Calculated properties

Task: estimate the r2SCAN with HSE06 band edges result for F incorporated on the O sublattice in Sm2O2CN2 (space group P-3m1, trigonal) (Δμ at the growth limit of lowest defect ΔH_f).
Answer: midgap formation energy -0.24 eV

Task: estimate the r2SCAN with HSE06 band edges result for an As monovacancy in aktashite (Hg3Cu6As4S12) (9b site (0.17, 0.12, 0.99), under growth conditions most favorable to the defect).
Answer: midgap formation energy 1.18 eV

Q: What does r2SCAN with HSE06 band edges give for O incorporated on the P sublattice in ZnNaP (space group P4/nmm, tetragonal) (Δμ at the growth limit of lowest defect ΔH_f) (remark: further charges may be stable)?
A: The midgap formation energy is 2.21 eV.

Task: estimate the r2SCAN with HSE06 band edges result for In incorporated on the Cd sublattice in Cd5OS4 (space group I-4m2, tetragonal) (4e site at (0, 0, 0.22), most favorable growth conditions for the defect) (remark: further charges may be stable).
Answer: midgap formation energy -0.21 eV

Task: estimate the r2SCAN with HSE06 band edges result for a P monovacancy in ordered GaAs0.25P0.75 (space group P-43m, cubic) (Δμ at the growth limit of lowest defect ΔH_f).
Answer: midgap formation energy 2.46 eV

Q: What does r2SCAN with HSE06 band edges give for antisite Sr on the Ca sublattice in WCaSr2O6 (space group I4/m, tetragonal) (Δμ at the growth limit of lowest defect ΔH_f) (remark: The perfect crystal gains by a distortion that a defect or a carrier set off in another calculation, so it is probably unstable at 0 K, and these numbers are for the undistorted form)?
A: The midgap formation energy is 0.34 eV.

Q: What does r2SCAN with HSE06 band edges give for Cl on O's site in Ge(TeO3)2 (space group P21/c) (site 4e at 0.19 0.09 0.24, in the growth that favours it most)?
A: The midgap formation energy is 1.77 eV.

Task: estimate the r2SCAN+rVV10 with HSE06 band edges result for a Zn monovacancy in BeZn3Te4 (space group I-42m, tetragonal) (2a (0, 0, 0), allowed μ_i giving the lowest defect ΔH_f).
Answer: midgap formation energy -0.15 eV